Simulation summary

Task: estimate the r2SCAN+rVV10 shifted to the HSE06 gap result for TaFr<sub>2</sub>OCl<sub>5</sub> (I4mm, tetragonal).
Answer: ordinary-ray index of refraction at a wavelength of 589 nm 1.83 and index of refraction for c-polarized light (589 nm) 1.81

Task: estimate the r2SCAN+rVV10 shifted to the HSE06 gap result for ScYLi<sub>2</sub>Te<sub>4</sub> (P2/m, monoclinic).
Answer: refractive index n for 589 nm light polarised normal to (001) 3.12, n (E ∥ b, λ = 589 nm) 3.58 and refractive index n<sub>a</sub> at 589 nm 3.65

Q: What does r2SCAN+rVV10 shifted to the HSE06 gap give for C22H40N10O8 (P-1)?
A: The index of refraction at 37° to the b-axis for a wavelength of 589 nm is 1.59, the index of refraction at 53° to the b-axis for a wavelength of 589 nm is 1.73 and the refractive index at 589 nm at 42° to the c axis is 1.83.

Task: estimate the r2SCAN+rVV10 shifted to the HSE06 gap result for Li5CeTe4 (Immm).
Answer: refractive index n<sub>a</sub> at 589 nm 2.45, n (E ∥ b, λ = 589 nm) 2.47 and index of refraction for c-polarized light (589 nm) 2.32

Q: What does r2SCAN+U shifted to the HSE06 gap give for MnLi<sub>5</sub>Cl<sub>8</sub> (Cmmm, orthorhombic)?
A: The refractive index n<sub>a</sub> at 589 nm is 1.93, the n (E ∥ b, λ = 589 nm) is 1.74 and the index of refraction for c-polarized light (589 nm) is 1.97.

Task: estimate the r2SCAN shifted to the HSE06 gap result for Ag2PdF6 (P-31m).
Answer: ordinary-ray index of refraction at a wavelength of 589 nm 3.29 and index of refraction for c-polarized light (589 nm) 3.54

Task: estimate the r2SCAN shifted to the HSE06 gap+SOC result for Li2YBiTe4 (P2/m).
Answer: n (E ∥ b, λ = 589 nm) 4.18, n (λ = 589 nm, E at 9° to a) 4.20 and 589 nm index of refraction with vibration direction nearly normal to (001) 4.79

Q: What does r2SCAN+U shifted to the HSE06 gap give for NiAg<sub>2</sub>F<sub>8</sub> (P2<sub>1</sub>/c, monoclinic)?
A: The n (E ∥ b, λ = 589 nm) is 1.72, the refractive index at 589 nm at 28° to the c axis is 2.39 and the n (λ = 589 nm, E at 47° to a) is 2.45.

Task: estimate the r2SCAN shifted to the HSE06 gap result for Ba<sub>5</sub>As<sub>3</sub>O<sub>12</sub>S (P2<sub>1</sub>/m, monoclinic).
Answer: n (E ∥ b, λ = 589 nm) 1.76, refractive index at 589 nm at 42° to the c axis 1.82 and n (λ = 589 nm, E at 13° to a) 1.93

Task: estimate the r2SCAN+rVV10 shifted to the HSE06 gap result for DyCeK<sub>2</sub>Se<sub>4</sub> (P2/m, monoclinic).
Answer: refractive index n for 589 nm light polarised normal to (001) 2.08, n (E ∥ b, λ = 589 nm) 2.21 and refractive index n<sub>a</sub> at 589 nm 2.21

Q: What does r2SCAN shifted to the HSE06 gap give for TlSn2(PO4)3 (R-3c)?
A: The ordinary-ray index of refraction at a wavelength of 589 nm is 1.71 and the index of refraction for c-polarized light (589 nm) is 1.73.

Q: What does r2SCAN shifted to the HSE06 gap give for VNaO<sub>2</sub>F<sub>2</sub> (P2<sub>1</sub>, monoclinic)?
A: The n (λ = 589 nm, E at 16° to a) is 1.65, the refractive index at 589 nm at 36° to the c axis is 1.96 and the n (E ∥ b, λ = 589 nm) is 2.08.

Q: What does r2SCAN+rVV10 shifted to the HSE06 gap give for AgCs<sub>5</sub>PoO<sub>2</sub> (P4/mmm, tetragonal)?
A: The ordinary-ray index of refraction at a wavelength of 589 nm is 2.00 and the index of refraction for c-polarized light (589 nm) is 2.11.

Task: estimate the r2SCAN+U shifted to the HSE06 gap result for MnCoLa<sub>2</sub>O<sub>6</sub> (C2/m, monoclinic).
Answer: refractive index n at 589 nm for polarisation normal to (100) 2.60, n (E ∥ b, λ = 589 nm) 2.65 and index of refraction for c-polarized light (589 nm) 2.69

Task: estimate the r2SCAN+rVV10 shifted to the HSE06 gap result for InLiKCl<sub>3</sub> (P2<sub>1</sub>/m, monoclinic).
Answer: n (λ = 589 nm, E at 24° to a) 1.81, refractive index at 589 nm at 24° to the c axis 1.85 and n (E ∥ b, λ = 589 nm) 1.87

Task: estimate the r2SCAN+rVV10 shifted to the HSE06 gap result for In<sub>3</sub>AsSe<sub>3</sub> (Pmn2<sub>1</sub>, orthorhombic).
Answer: refractive index n<sub>a</sub> at 589 nm 2.94, n (E ∥ b, λ = 589 nm) 3.14 and index of refraction for c-polarized light (589 nm) 3.16

Q: What does r2SCAN+rVV10 shifted to the HSE06 gap give for C<sub>9</sub>H<sub>10</sub>AgNO<sub>3</sub> (P2<sub>1</sub>, monoclinic)?
A: The refractive index at 589 nm at 10° to the c axis is 1.68, the n (E ∥ b, λ = 589 nm) is 1.83 and the n (λ = 589 nm, E nearly ⊥ bc) is 1.89.

Task: estimate the r2SCAN+rVV10 shifted to the HSE06 gap result for C8H18I4Si2 (P-1).
Answer: index of refraction at 45° to the b-axis for a wavelength of 589 nm 1.81, refractive index at 589 nm at 33° to the c axis 1.91 and n (λ = 589 nm, E at 24° to a) 2.00

Q: What does r2SCAN shifted to the HSE06 gap give for CuScSnTeSe2 (Cmcm)?
A: The refractive index n<sub>a</sub> at 589 nm is 5.00, the n (E ∥ b, λ = 589 nm) is 4.76 and the index of refraction for c-polarized light (589 nm) is 4.56.

Task: estimate the r2SCAN shifted to the HSE06 gap result for CmBS<sub>3</sub> (Pna2<sub>1</sub>, orthorhombic).
Answer: refractive index n<sub>a</sub> at 589 nm 2.57, n (E ∥ b, λ = 589 nm) 2.67 and index of refraction for c-polarized light (589 nm) 2.66

Q: What does r2SCAN+rVV10 shifted to the HSE06 gap give for ThSn2F8 (C2/m)?
A: The n (λ = 589 nm, E at 33° to a) is 1.80, the n (E ∥ b, λ = 589 nm) is 1.83 and the refractive index at 589 nm at 56° to the c axis is 1.83.

Task: estimate the r2SCAN+U shifted to the HSE06 gap result for VAlY<sub>2</sub>O<sub>6</sub> (P2<sub>1</sub>/c, monoclinic).
Answer: n (λ = 589 nm, E at 9° to a) 2.01, 589 nm index of refraction with vibration direction nearly normal to (001) 2.02 and n (E ∥ b, λ = 589 nm) 2.03

Task: estimate the r2SCAN+U shifted to the HSE06 gap result for Mg<sub>2</sub>TiO<sub>5</sub>B (Pbam, orthorhombic).
Answer: refractive index n<sub>a</sub> at 589 nm 1.83, n (E ∥ b, λ = 589 nm) 1.79 and index of refraction for c-polarized light (589 nm) 1.85

Q: What does r2SCAN+U+rVV10 shifted to the HSE06 gap give for Fe<sub>2</sub>LiRbCl<sub>8</sub> (C2/m, monoclinic)?
A: The n (λ = 589 nm, E at 16° to a) is 1.80, the n (E ∥ b, λ = 589 nm) is 1.81 and the refractive index at 589 nm at 26° to the c axis is 1.83.

Q: What does r2SCAN shifted to the HSE06 gap give for NaSCN (Pnma, orthorhombic)?
A: The refractive index n<sub>a</sub> at 589 nm is 1.80, the n (E ∥ b, λ = 589 nm) is 1.56 and the index of refraction for c-polarized light (589 nm) is 2.04.

Q: What does r2SCAN shifted to the HSE06 gap give for ScCuSrSe<sub>3</sub> (Cmcm, orthorhombic)?
A: The refractive index n<sub>a</sub> at 589 nm is 3.03, the n (E ∥ b, λ = 589 nm) is 2.91 and the index of refraction for c-polarized light (589 nm) is 3.11.

Q: What does r2SCAN+rVV10 shifted to the HSE06 gap give for ScSeI (Pmmn)?
A: The refractive index n<sub>a</sub> at 589 nm is 2.83, the n (E ∥ b, λ = 589 nm) is 2.84 and the index of refraction for c-polarized light (589 nm) is 2.59.

Task: estimate the r2SCAN shifted to the HSE06 gap result for TaPbRbO<sub>4</sub> (P2<sub>1</sub>/m, monoclinic).
Answer: 589 nm index of refraction with vibration direction nearly normal to (001) 1.79, n (E ∥ b, λ = 589 nm) 1.84 and n (λ = 589 nm, E at 10° to a) 1.86

Task: estimate the r2SCAN+U shifted to the HSE06 gap result for CrZrO4 (P2/c).
Answer: n (E ∥ b, λ = 589 nm) 2.41, 589 nm index of refraction with vibration direction nearly normal to (001) 2.51 and n (λ = 589 nm, E at 5° to a) 2.72

Task: estimate the r2SCAN shifted to the HSE06 gap result for CuSrRb<sub>2</sub>F<sub>6</sub> (I4/mmm, tetragonal).
Answer: ordinary-ray index of refraction at a wavelength of 589 nm 1.44 and index of refraction for c-polarized light (589 nm) 1.45

Task: estimate the r2SCAN+U shifted to the HSE06 gap result for CrCs<sub>3</sub>O<sub>4</sub> (C2, monoclinic).
Answer: n (λ = 589 nm, E at 23° to a) 1.79, n (E ∥ b, λ = 589 nm) 1.81 and refractive index at 589 nm at 13° to the c axis 1.82

Task: estimate the r2SCAN+rVV10 shifted to the HSE06 gap result for YAsOSe<sub>2</sub> (P4/nmm, tetragonal).
Answer: ordinary-ray index of refraction at a wavelength of 589 nm 1.52 and index of refraction for c-polarized light (589 nm) 2.93